r2SCAN+U predicts that Ca3WO6 (space group R3) has a unit cell volume (hexagonal axes, Z = 3) of 399.9 Å³ and a volume per atom of 13.33 Å³.
LDA+SOC predicts that AlSiTe (space group R-3m, rhombohedral) has a unit cell volume (hexagonal axes, 18 atoms) of 468.8 Å³.
MACE-MPA-0 (machine-learned potential) gives Cs2CuBiCl6 (space group P4/mmm) a unit cell volume of 320.6 Å³, a number of formula units Z of 1 and a volume per atom of 32.05 Å³.
r²SCAN gives PdNi6Si4 (palladium nickel silicide) (space group P3m1, trigonal) a unit cell volume (Z = 1) of 131.8 Å³.
r2SCAN+rVV10 gives C16H12N2S3 (space group P-1, triclinic) a unit cell volume (66 atoms) of 710.2 Å³.
PET-OMAD-S (machine-learned potential) predicts that ordered Ga0.25In0.75As (space group P2/m, monoclinic) has a unit cell volume of 176.5 Å³ and a number of atoms in the cell of 8.
r²SCAN gives Zn3Ga2(SeO3)6 (space group P21/c, monoclinic) a unit cell volume of 780.7 Å³ and a number of atoms in the cell of 58.
r²SCAN gives intermetallic Mn3Ni2Zn (space group C2/m, monoclinic) a unit cell volume (Z = 2) of 149.9 Å³ and a volume per atom of 12.49 Å³.